Computed values

According to HSE06+SOC, conduction electrons in CuScSi [P-62m] has a S (300 K, doping 1e+18 cm⁻³) of -9 μV/K, a S (300 K, doping 1e+19 cm⁻³) of -9 μV/K, a S (300 K, doping 1e+20 cm⁻³) of -9 μV/K and a S (300 K, doping 1e+21 cm⁻³) of -6 μV/K.